{"compound": "monolayer WSe2 on NbS2", "method": "r²SCAN+rVV10", "work of separation without relaxation [J/m²]": 0.379, "out-of-plane spacing between the 2D layer and the electrode [Å]": 3.17, "contact work function [eV]": 6.29, "shift of the vacuum level caused by the 2D overlayer [eV]": -0.891}
{"compound": "orthorhombic KSrF3", "space_group": "#59", "system": "Sr vacancy, in the growth regime where the defect forms most readily", "method": "r²SCAN with HSE06 band edges", "remark": "By its imaginary polar vibration the perfect crystal would distort at 0 K, and these numbers are for the undistorted form", "ΔHf (EF = E_VBM + Eg/2) [eV]": -2.36}
{"compound": "Al(110)/1L MoSSe (Se side down) junction", "method": "r²SCAN+rVV10 with HSE06 band edges", "remark": "this method failed a lab check: a barrier's change between two contacts, against spectra", "barrier height ΦBn [eV]": 0.562, "barrier height ΦBp [eV]": 1.386}
{"compound": "rhombohedral SrMg4AgIn2", "space_group": "#166", "method": "r2SCAN meta-GGA", "atomic volume [Å^3/atom]": 25}
{"compound": "cubic Fe5Rh3", "space_group": "#229", "method": "DFT-LDA", "computed band gap [eV]": 0.0}
{"compound": "trigonal BaCa2Cl6", "space_group": "#162", "method": "HSE06 hybrid DFT", "computed smallest valence-to-conduction band separation at the same k-point [eV]": 7.03}
{"compound": "Ag2Mn2Fe(PO4)3", "space_group": "C2", "method": "r²SCAN+U", "main component Vzz of the EFG tensor at Fe [×10²¹ V/m²]": -4.37, "ηQ(Fe)": 0.10}
{"compound": "orthorhombic PuOCl2", "space_group": "#71", "method": "r²SCAN+rVV10", "exfoliation energy normalised by in-plane area [meV/Å²]": 14.6, "exfoliation energy [meV atom⁻¹]": 64, "monolayer ionization potential [eV]": 6.61}
{"compound": "cubic Yb4Mg4Fe3H22", "space_group": "#215", "method": "r2SCAN meta-GGA", "main component Vzz of the EFG tensor at Mg [×10²¹ V/m²]": -0.79, "ηQ(Mg)": 0.00, "magnitude of the Mg quadrupole coupling constant [MHz]": 3.80, "highest-frequency Mg NQR line [MHz]": 1.14, "main component Vzz of the EFG tensor at Fe [×10²¹ V/m²]": 0.74, "ηQ(Fe)": 0.00}
{"compound": "(101)-oriented orthorhombic BaMg2O3 surface", "space_group": "#71", "system": "outermost layer half a plane of Ba, subsurface O", "method": "r2SCAN meta-GGA", "γ_surf [J/m²]": 1.2}
{"compound": "tetragonal Nb6MoRu", "space_group": "#139", "method": "r2SCAN meta-GGA", "bulk modulus B [GPa]": 206}
{"compound": "PdPtAgAl", "space_group": "P4mm", "method": "r2SCAN meta-GGA", "DOS at EF [per eV per atom]": 0.25}